Simulation summary

Calculations on KLiSiP2 (C2/m) with r2SCAN shifted to the HSE06 gap yield a calculated absorption onset energy minus bandgap of 0.34 eV, an E_onset (direct absorption, α = 10/μm) of 2.97 eV, a linear absorption coefficient (direct transitions, 589 nm) of 1.1 per μm and an ideal PCE at 0.5 μm absorber thickness (direct transitions only) of 19.9 %.
Calculations on AgNa2F6 (P2_1/c) with r2SCAN shifted to the HSE06 gap yield a calculated absorption onset energy minus bandgap of 0.31 eV, an E_onset (direct absorption, α = 10/μm) of 3.86 eV, a linear absorption coefficient (direct transitions, 589 nm) of 0.00 per μm and an ideal PCE at 0.5 μm absorber thickness (direct transitions only) of 4.1 %.
With r2SCAN+rVV10 shifted to the HSE06 gap, we obtain for AuBa8P5 (I-4) a calculated absorption onset energy minus bandgap of 0.08 eV, an E_onset (direct absorption, α = 10/μm) of 1.72 eV, a linear absorption coefficient (direct transitions, 589 nm) of 31 per μm and an ideal PCE at 0.5 μm absorber thickness (direct transitions only) of 29.1 %.
Calculations on Pb2Cs2Br5F (Amm2) with r2SCAN shifted to the HSE06 gap with spin–orbit coupling yield a calculated absorption onset energy minus bandgap of 0.10 eV, an E_onset (direct absorption, α = 10/μm) of 2.87 eV, a linear absorption coefficient (direct transitions, 589 nm) of 2.6 per μm and an ideal PCE at 0.5 μm absorber thickness (direct transitions only) of 25.4 %.
Calculations on NbAgBaSe4 (P2_1/m) with r2SCAN+rVV10 shifted to the HSE06 gap yield a calculated absorption onset energy minus bandgap of 0.09 eV, an E_onset (direct absorption, α = 10/μm) of 2.46 eV, a linear absorption coefficient (direct transitions, 589 nm) of 0.00 per μm and an ideal PCE at 0.5 μm absorber thickness (direct transitions only) of 17.1 %.
Calculations on FrEuPS4 (P21/m) with r2SCAN+rVV10 shifted to the HSE06 gap yield a calculated absorption onset energy minus bandgap of 0.22 eV, an E_onset (direct absorption, α = 10/μm) of 5.44 eV, a linear absorption coefficient (direct transitions, 589 nm) of 0.00 per μm and an ideal PCE at 0.5 μm absorber thickness (direct transitions only) of 15.0 %.
With r2SCAN+rVV10 shifted to the HSE06 gap, we obtain for MgCdSe2 (Cm) a calculated absorption onset energy minus bandgap of 0.06 eV, an E_onset (direct absorption, α = 10/μm) of 3.59 eV, a linear absorption coefficient (direct transitions, 589 nm) of 0.00 per μm and an ideal PCE at 0.5 μm absorber thickness (direct transitions only) of 11.5 %.
Calculations on CeNa2I6 (R-3) with r2SCAN+rVV10 shifted to the HSE06 gap yield a calculated absorption onset energy minus bandgap of 0.36 eV, an E_onset (direct absorption, α = 10/μm) of 2.36 eV, a linear absorption coefficient (direct transitions, 589 nm) of 0.018 per μm and an ideal PCE at 0.5 μm absorber thickness (direct transitions only) of 14.5 %.